{"compound": "Ca2Mg2PuN4", "space_group": "C2/m", "method": "r²SCAN shifted to the HSE06 gap", "refractive index at 589 nm at 18° to the c axis": 2.50, "index of refraction at 589 nm along a principal axis tilted 19° from b": 2.80, "refractive index at 589 nm for light polarized at 28° to a": 3.03}
{"compound": "P", "space_group": "R-3m", "method": "PBEsol+D3(BJ)", "lowest optical-branch frequency at the BZ center (negative for an imaginary mode) [cm^-1]": 60.03}
{"compound": "CsTmZnTe3", "space_group": "Cmcm", "system": "vacant thulium site", "method": "DFT-HSE06", "remark": "further charges may be stable; 4f levels left out", "(+/-) charge transition level above the VBM [eV]": 0.55, "(+/-) charge transition level below the CBM [eV]": 1.53, "(-/3-) charge transition level above the VBM [eV]": 1.06, "(-/3-) charge transition level below the CBM [eV]": 1.03}
{"compound": "MnGa2O4", "space_group": "Fd-3m", "system": "temperature: 300, grain: 50", "method": "Boltzmann equation in PET-OMat, on a structure that the potential relaxed and DFT didn't", "orientationally averaged lattice thermal conductivity κ_lat with grain-boundary scattering (d = 50 nm, T = 300 K, ML potential, BTE) [W/m-K]": 5.36}
{"compound": "Sm2PtGe2", "space_group": "C2/m", "system": "(20-1) face", "method": "DFT-r2SCAN", "specific surface energy [J m-2]": 0.85}
{"compound": "SnIrS", "space_group": "P21/c", "method": "DFT-r2SCAN", "shear modulus μ [GPa]": 89, "elastic modulus (E) [GPa]": 221}
{"compound": "Y4Zr3O12", "space_group": "P-1", "system": "yttrium self-interstitial", "method": "DFT-HSE06", "(3+/2+) charge transition level above the VBM [eV]": 4.35, "(3+/2+) charge transition level below the CBM [eV]": 1.48}
{"compound": "In4NSb3", "space_group": "R3m", "system": "under an applied pressure of 1.5 GPa", "method": "DFT-r2SCAN", "DOS within ~0.2 eV of EF [states/eV per atom]": 0.155}
{"compound": "USi3", "space_group": "Pm-3m", "system": "(211) surface", "method": "DFT-r2SCAN", "specific surface energy [J m-2]": 1.47}
{"compound": "NpH2Br6", "space_group": "Pnnm", "method": "r²SCAN+rVV10", "average Bader volume of Np [Å3]": 19.8, "average Bader volume of H [Å3]": 3.7, "average Bader volume of Br [Å3]": 37.3}
{"compound": "TiMo2C2", "space_group": "C2/c", "method": "DFT-r2SCAN", "ΔEf [eV per atom]": -0.41}
{"compound": "ZrCu2P2", "space_group": "P-3m1", "system": "p-type transport", "method": "r²SCAN+SOC", "remark": "The undoped crystal's own electrons and holes change the coefficient by 10 μV/K or more up to 10²¹ per cm³ at 300 K, up to 10²¹ at 600 K and up to 10²¹ at 900 K, and the second set's often at heavier doping and lower temperature too. Those values, of which some even have their sign reversed, hang on the overlap, and on giving electrons and holes the same relaxation time. r2SCAN can close a real gap. HSE06 gives these bands no gap", "peak τ-scaled power factor σS²/τ at 300 K [×10¹⁰ W/(m K² s)]": 0.11, "peak τ-scaled power factor σS²/τ at 600 K [×10¹⁰ W/(m K² s)]": 0.57, "peak τ-scaled power factor σS²/τ at 900 K [×10¹⁰ W/(m K² s)]": 1.8}
{"compound": "BaLuFe4O7", "space_group": "P21", "method": "r²SCAN+U", "average Bader volume of Ba [Å3]": 24.0, "average Bader volume of Lu [Å3]": 12.0, "average Bader volume of Fe [Å3]": 10.8, "average Bader volume of O [Å3]": 14.1}
{"compound": "K3Nb2Se11", "space_group": "P21/c", "method": "r²SCAN+rVV10", "ΔEf [eV per atom]": -0.88}
{"compound": "CaAgSb", "space_group": "Pnma", "system": "(001) in-plane biaxial strain of +0.5%", "method": "DFT-HSE06", "theoretical band gap [eV]": 0.48}
{"compound": "LaSbTe", "space_group": "Pnma", "method": "r²SCAN+rVV10", "La 5d orbital occupancy per atom": 2.0, "La 4f orbital occupancy per atom": 0.2, "mean energy of the filled lanthanum 4f states measured from the Fermi level [eV]": -1.42, "Sb 5s orbital occupancy per atom": 1.7, "mean energy of the filled antimony 5s states measured from the Fermi level [eV]": -9.04, "Sb 5p orbital occupancy per atom": 3.3}
{"compound": "Sr3Sn2O7", "space_group": "Cmcm", "system": "(001) face, half a layer of O termination above Sr3Sn2O3", "method": "DFT-r2SCAN", "specific surface energy [J m-2]": 1.27}
{"compound": "Cu2C4N2H4IBr", "space_group": "P1", "method": "HSE06+D3", "volume per atom [Å³ per atom]": 14.8}
{"compound": "LiAlSe2", "space_group": "Pna21", "system": "p-type transport", "method": "HSE06+SOC", "Seebeck coefficient (1e+18 cm⁻³ doping, 600 K) [uV/K]": 638, "Seebeck coefficient (1e+19 cm⁻³ doping, 600 K) [uV/K]": 441, "Seebeck coefficient (1e+20 cm⁻³ doping, 600 K) [uV/K]": 254, "Seebeck coefficient (1e+21 cm⁻³ doping, 600 K) [uV/K]": 100}
{"compound": "Ca5Sn2As6", "space_group": "Pbam", "system": "antimony-for-tin substitution", "method": "r²SCAN+rVV10 with HSE06 band edges", "unpaired electron number in the q = +1 state": 0.00, "unpaired electron number in the q = 0 state": 1, "unpaired electron number in the q = -1 state": 0.00}
{"compound": "Y2Ni2Sn", "space_group": "Immm", "method": "DFT-r2SCAN", "bare conduction-electron plasma energy Ep [eV]": 3.62, "smallest eigenvalue of the unscreened plasma frequency tensor [eV]": 2.91, "lowest plasmon energy ħω_pl [eV]": 13.82, "plasmonic figure of merit −ε′/ε″ at 633 nm": 0.02, "solar absorptivity of the opaque material [%]": 44, "T_vis of a 10 nm film [%]": 26}
{"compound": "KSrMnBr5", "space_group": "C2/c", "method": "r²SCAN+U+rVV10 shifted to the HSE06 gap", "n∞": 1.69, "ion-clamped dielectric constant": 2.87, "n(589 nm)": 1.72, "zero-frequency electronic birefringence Δn(0)": 0.014, "double refraction for 589 nm light": 0.016, "constringence": 33}
{"compound": "α-Sr2VO4", "system": "neutral vacant oxygen site, Wyckoff 4c, x = 0, y = 0.5, z = 0, oxygen-rich", "method": "r²SCAN+U", "change in total magnetic moment [μB]": 0.0}
{"compound": "In0.5Al0.4375Ga0.0625As/indium phosphide heterojunction, pseudomorphic on InP(001)", "method": "HSE06+SOC", "CBM of InP relative to In0.5Al0.4375Ga0.0625As [eV]": -0.130, "VBM of In0.5Al0.4375Ga0.0625As relative to InP [eV]": 0.211, "theoretical bandgap of In0.5Al0.4375Ga0.0625As [eV]": 1.303, "theoretical bandgap of InP [eV]": 1.384}